Simulation summary

orthorhombic Cu₂Ag₂Au₃ (Cmmm) was studied in DFT-r2SCAN, where its plasma frequency equals 7.81 eV, its root-mean-square Fermi velocity equals 11.8 ×10⁵ m/s, its resistivity–mean free path product (ρλ) equals 9.77 ×10⁻¹⁶ Ω m², its smallest intraband plasma frequency equals 7.20 eV, its maximum Drude plasma frequency equals 8.16 eV and its resistivity × MFP along the best axis equals 8.75 ×10⁻¹⁶ Ω m².
Sr2MgZn5 (Cmcm) was studied in DFT-r2SCAN, where its plasma frequency equals 3.78 eV, its root-mean-square Fermi velocity equals 4.70 ×10⁵ m/s, its resistivity–mean free path product (ρλ) equals 17.4 ×10⁻¹⁶ Ω m², its smallest intraband plasma frequency equals 2.94 eV, its maximum Drude plasma frequency equals 4.34 eV and its resistivity × MFP along the best axis equals 13.5 ×10⁻¹⁶ Ω m².
Within DFT-r2SCAN, Cm2Tl3Pb3 (Pmmm) is found to have a plasma frequency of 4.57 eV, a root-mean-square Fermi velocity of 6.57 ×10⁵ m/s, a resistivity–mean free path product (ρλ) of 17.2 ×10⁻¹⁶ Ω m², a smallest intraband plasma frequency of 4.47 eV, a maximum Drude plasma frequency of 4.73 eV and a resistivity × MFP along the best axis of 16.2 ×10⁻¹⁶ Ω m².
monoclinic Ba₈Ag₂Ga (Cm) was studied in DFT-r2SCAN, where its plasma frequency equals 1.08 eV, its root-mean-square Fermi velocity equals 1.59 ×10⁵ m/s, its resistivity–mean free path product (ρλ) equals 71.7 ×10⁻¹⁶ Ω m², its smallest intraband plasma frequency equals 0.95 eV, its maximum Drude plasma frequency equals 1.22 eV and its resistivity × MFP along the best axis equals 59.4 ×10⁻¹⁶ Ω m².
Within DFT-r2SCAN, tetragonal CaAu₃Ge (I4mm) is found to have a plasma frequency of 5.63 eV, a root-mean-square Fermi velocity of 8.48 ×10⁵ m/s, a resistivity–mean free path product (ρλ) of 13.6 ×10⁻¹⁶ Ω m², a smallest intraband plasma frequency of 5.51 eV, a maximum Drude plasma frequency of 5.69 eV and a resistivity × MFP along the best axis of 12.9 ×10⁻¹⁶ Ω m².
YZn11Al (C2/m) was studied in DFT-r2SCAN, where its plasma frequency equals 5.68 eV, its root-mean-square Fermi velocity equals 9.48 ×10⁵ m/s, its resistivity–mean free path product (ρλ) equals 15.5 ×10⁻¹⁶ Ω m², its smallest intraband plasma frequency equals 5.05 eV, its maximum Drude plasma frequency equals 6.67 eV and its resistivity × MFP along the best axis equals 11.6 ×10⁻¹⁶ Ω m².
Within DFT-r2SCAN, Ti4VBi2 (I4/mcm) is found to have a plasma frequency of 2.06 eV, a root-mean-square Fermi velocity of 1.98 ×10⁵ m/s, a resistivity–mean free path product (ρλ) of 28.3 ×10⁻¹⁶ Ω m², a smallest intraband plasma frequency of 1.62 eV, a maximum Drude plasma frequency of 2.74 eV and a resistivity × MFP along the best axis of 14.2 ×10⁻¹⁶ Ω m².
Within DFT-r2SCAN, monoclinic Mg₄PtBi (C2/c) is found to have a plasma frequency of 3.44 eV, a root-mean-square Fermi velocity of 5.59 ×10⁵ m/s, a resistivity–mean free path product (ρλ) of 25.2 ×10⁻¹⁶ Ω m², a smallest intraband plasma frequency of 2.97 eV, a maximum Drude plasma frequency of 4.12 eV and a resistivity × MFP along the best axis of 20.0 ×10⁻¹⁶ Ω m².
Within DFT-r2SCAN, tetragonal Sr₂Au₄Zn₃Bi (P-4m2) is found to have a plasma frequency of 4.20 eV, a root-mean-square Fermi velocity of 6.32 ×10⁵ m/s, a resistivity–mean free path product (ρλ) of 18.8 ×10⁻¹⁶ Ω m², a smallest intraband plasma frequency of 2.67 eV, a maximum Drude plasma frequency of 4.78 eV and a resistivity × MFP along the best axis of 14.8 ×10⁻¹⁶ Ω m².
tetragonal TaNbPd (I4mm) was studied in DFT-r2SCAN, where its plasma frequency equals 5.81 eV, its root-mean-square Fermi velocity equals 5.00 ×10⁵ m/s, its resistivity–mean free path product (ρλ) equals 7.87 ×10⁻¹⁶ Ω m², its smallest intraband plasma frequency equals 5.29 eV, its maximum Drude plasma frequency equals 6.05 eV and its resistivity × MFP along the best axis equals 6.80 ×10⁻¹⁶ Ω m².
AgCd2GaSe2S2 (Pm) was studied in r2SCAN+rVV10, where its plasma frequency equals 0.40 eV, its root-mean-square Fermi velocity equals 1.95 ×10⁵ m/s, its resistivity–mean free path product (ρλ) equals 718 ×10⁻¹⁶ Ω m², its smallest intraband plasma frequency equals 0.32 eV, its maximum Drude plasma frequency equals 0.51 eV and its resistivity × MFP along the best axis equals 415 ×10⁻¹⁶ Ω m².
Within DFT-r2SCAN, orthorhombic Ba₂Pt₅Au₅ (Pmmm) is found to have a plasma frequency of 3.89 eV, a root-mean-square Fermi velocity of 5.57 ×10⁵ m/s, a resistivity–mean free path product (ρλ) of 20.4 ×10⁻¹⁶ Ω m², a smallest intraband plasma frequency of 3.21 eV, a maximum Drude plasma frequency of 4.71 eV and a resistivity × MFP along the best axis of 16.0 ×10⁻¹⁶ Ω m².
Within DFT-r2SCAN, rhombohedral BaIrInSn (R3m) is found to have a plasma frequency of 4.19 eV, a root-mean-square Fermi velocity of 5.76 ×10⁵ m/s, a resistivity–mean free path product (ρλ) of 16.7 ×10⁻¹⁶ Ω m², a smallest intraband plasma frequency of 3.45 eV, a maximum Drude plasma frequency of 4.52 eV and a resistivity × MFP along the best axis of 15.0 ×10⁻¹⁶ Ω m².
orthorhombic La₅Sn₂Bi₂ (Cmce) was studied in r2SCAN+rVV10, where its plasma frequency equals 1.53 eV, its root-mean-square Fermi velocity equals 2.13 ×10⁵ m/s, its resistivity–mean free path product (ρλ) equals 48.1 ×10⁻¹⁶ Ω m², its smallest intraband plasma frequency equals 1.21 eV, its maximum Drude plasma frequency equals 1.72 eV and its resistivity × MFP along the best axis equals 39.3 ×10⁻¹⁶ Ω m².
hexagonal Co₃Ni (P-6m2) was studied in DFT-r2SCAN, where its plasma frequency equals 7.02 eV, its root-mean-square Fermi velocity equals 5.24 ×10⁵ m/s, its resistivity–mean free path product (ρλ) equals 6.74 ×10⁻¹⁶ Ω m², its smallest intraband plasma frequency equals 6.79 eV, its maximum Drude plasma frequency equals 7.14 eV and its resistivity × MFP along the best axis equals 6.46 ×10⁻¹⁶ Ω m².
tetragonal Fe₈Sn (I4/mmm) was studied in DFT-r2SCAN, where its plasma frequency equals 5.25 eV, its root-mean-square Fermi velocity equals 4.42 ×10⁵ m/s, its resistivity–mean free path product (ρλ) equals 10.8 ×10⁻¹⁶ Ω m², its smallest intraband plasma frequency equals 5.13 eV, its maximum Drude plasma frequency equals 5.50 eV and its resistivity × MFP along the best axis equals 9.32 ×10⁻¹⁶ Ω m².
SrPdZn (Pnma) was studied in DFT-r2SCAN, where its plasma frequency equals 4.19 eV, its root-mean-square Fermi velocity equals 6.38 ×10⁵ m/s, its resistivity–mean free path product (ρλ) equals 18.8 ×10⁻¹⁶ Ω m², its smallest intraband plasma frequency equals 3.87 eV, its maximum Drude plasma frequency equals 4.65 eV and its resistivity × MFP along the best axis equals 15.5 ×10⁻¹⁶ Ω m².
Within DFT-r2SCAN, Sr3ScIn4 (P4/mmm) is found to have a plasma frequency of 4.13 eV, a root-mean-square Fermi velocity of 5.83 ×10⁵ m/s, a resistivity–mean free path product (ρλ) of 18.7 ×10⁻¹⁶ Ω m², a smallest intraband plasma frequency of 3.31 eV, a maximum Drude plasma frequency of 4.48 eV and a resistivity × MFP along the best axis of 16.4 ×10⁻¹⁶ Ω m².
GeNbS2 (P63/mmc) was studied in DFT-r2SCAN, where its plasma frequency equals 3.90 eV, its root-mean-square Fermi velocity equals 6.24 ×10⁵ m/s, its resistivity–mean free path product (ρλ) equals 23.3 ×10⁻¹⁶ Ω m², its smallest intraband plasma frequency equals 2.15 eV, its maximum Drude plasma frequency equals 4.52 eV and its resistivity × MFP along the best axis equals 17.8 ×10⁻¹⁶ Ω m².
Within DFT-r2SCAN, orthorhombic Y₃MgRu (Fmmm) is found to have a plasma frequency of 2.68 eV, a root-mean-square Fermi velocity of 2.74 ×10⁵ m/s, a resistivity–mean free path product (ρλ) of 21.0 ×10⁻¹⁶ Ω m², a smallest intraband plasma frequency of 2.06 eV, a maximum Drude plasma frequency of 2.97 eV and a resistivity × MFP along the best axis of 17.7 ×10⁻¹⁶ Ω m².
Within DFT-r2SCAN, tetragonal ErPt₂Si₂ (I4/mmm) is found to have a plasma frequency of 5.24 eV, a root-mean-square Fermi velocity of 5.86 ×10⁵ m/s, a resistivity–mean free path product (ρλ) of 11.1 ×10⁻¹⁶ Ω m², a smallest intraband plasma frequency of 4.85 eV, a maximum Drude plasma frequency of 5.95 eV and a resistivity × MFP along the best axis of 9.08 ×10⁻¹⁶ Ω m².
Within DFT-r2SCAN, rhombohedral Ca₃Ni₂Al₇ (R-3m) is found to have a plasma frequency of 4.22 eV, a root-mean-square Fermi velocity of 5.17 ×10⁵ m/s, a resistivity–mean free path product (ρλ) of 15.0 ×10⁻¹⁶ Ω m², a smallest intraband plasma frequency of 3.78 eV, a maximum Drude plasma frequency of 4.42 eV and a resistivity × MFP along the best axis of 13.9 ×10⁻¹⁶ Ω m².
tetragonal Ac₂AgO₄ (I4/mmm) was studied in DFT-r2SCAN, where its plasma frequency equals 3.20 eV, its root-mean-square Fermi velocity equals 8.82 ×10⁵ m/s, its resistivity–mean free path product (ρλ) equals 42.1 ×10⁻¹⁶ Ω m², its smallest intraband plasma frequency equals 0.07 eV, its maximum Drude plasma frequency equals 3.92 eV and its resistivity × MFP along the best axis equals 28.1 ×10⁻¹⁶ Ω m².
Within DFT-r2SCAN, NbRh2Cu (P4/mmm) is found to have a plasma frequency of 3.80 eV, a root-mean-square Fermi velocity of 5.99 ×10⁵ m/s, a resistivity–mean free path product (ρλ) of 22.3 ×10⁻¹⁶ Ω m², a smallest intraband plasma frequency of 3.55 eV, a maximum Drude plasma frequency of 3.92 eV and a resistivity × MFP along the best axis of 21.3 ×10⁻¹⁶ Ω m².
orthorhombic VCrB (Pnma) was studied in DFT-r2SCAN, where its plasma frequency equals 3.36 eV, its root-mean-square Fermi velocity equals 3.16 ×10⁵ m/s, its resistivity–mean free path product (ρλ) equals 14.6 ×10⁻¹⁶ Ω m², its smallest intraband plasma frequency equals 2.88 eV, its maximum Drude plasma frequency equals 3.58 eV and its resistivity × MFP along the best axis equals 13.2 ×10⁻¹⁶ Ω m².
Within DFT-r2SCAN, tetragonal Ta₅Ga₃ (I4/mcm) is found to have a plasma frequency of 2.68 eV, a root-mean-square Fermi velocity of 2.88 ×10⁵ m/s, a resistivity–mean free path product (ρλ) of 22.3 ×10⁻¹⁶ Ω m², a smallest intraband plasma frequency of 1.96 eV, a maximum Drude plasma frequency of 3.73 eV and a resistivity × MFP along the best axis of 13.5 ×10⁻¹⁶ Ω m².
tetragonal ZrNiAu (I4mm) was studied in DFT-r2SCAN, where its plasma frequency equals 4.33 eV, its root-mean-square Fermi velocity equals 5.59 ×10⁵ m/s, its resistivity–mean free path product (ρλ) equals 15.0 ×10⁻¹⁶ Ω m², its smallest intraband plasma frequency equals 3.88 eV, its maximum Drude plasma frequency equals 4.54 eV and its resistivity × MFP along the best axis equals 14.2 ×10⁻¹⁶ Ω m².
tetragonal La₃MgPd₂ (P4/mmm) was studied in DFT-r2SCAN, where its plasma frequency equals 3.92 eV, its root-mean-square Fermi velocity equals 4.35 ×10⁵ m/s, its resistivity–mean free path product (ρλ) equals 14.7 ×10⁻¹⁶ Ω m², its smallest intraband plasma frequency equals 3.58 eV, its maximum Drude plasma frequency equals 4.08 eV and its resistivity × MFP along the best axis equals 13.7 ×10⁻¹⁶ Ω m².
rhombohedral Y₈InSb₃Te₄ (R-3m) was studied in r2SCAN+rVV10, where its plasma frequency equals 3.28 eV, its root-mean-square Fermi velocity equals 6.55 ×10⁵ m/s, its resistivity–mean free path product (ρλ) equals 30.4 ×10⁻¹⁶ Ω m², its smallest intraband plasma frequency equals 3.24 eV, its maximum Drude plasma frequency equals 3.30 eV and its resistivity × MFP along the best axis equals 30.0 ×10⁻¹⁶ Ω m².
Within r2SCAN+rVV10, rhombohedral Pt₃RhTe₈ (R-3m) is found to have a plasma frequency of 2.60 eV, a root-mean-square Fermi velocity of 5.02 ×10⁵ m/s, a resistivity–mean free path product (ρλ) of 42.8 ×10⁻¹⁶ Ω m², a smallest intraband plasma frequency of 2.16 eV, a maximum Drude plasma frequency of 2.80 eV and a resistivity × MFP along the best axis of 41.5 ×10⁻¹⁶ Ω m².
monoclinic Pd₅Cu₂Au₅ (C2/m) was studied in DFT-r2SCAN, where its plasma frequency equals 5.71 eV, its root-mean-square Fermi velocity equals 7.33 ×10⁵ m/s, its resistivity–mean free path product (ρλ) equals 12.0 ×10⁻¹⁶ Ω m², its smallest intraband plasma frequency equals 5.23 eV, its maximum Drude plasma frequency equals 5.97 eV and its resistivity × MFP along the best axis equals 10.6 ×10⁻¹⁶ Ω m².
Within DFT-r2SCAN, tetragonal AgGa₆ (P4/mmm) is found to have a plasma frequency of 8.35 eV, a root-mean-square Fermi velocity of 12.2 ×10⁵ m/s, a resistivity–mean free path product (ρλ) of 9.07 ×10⁻¹⁶ Ω m², a smallest intraband plasma frequency of 7.44 eV, a maximum Drude plasma frequency of 8.77 eV and a resistivity × MFP along the best axis of 8.31 ×10⁻¹⁶ Ω m².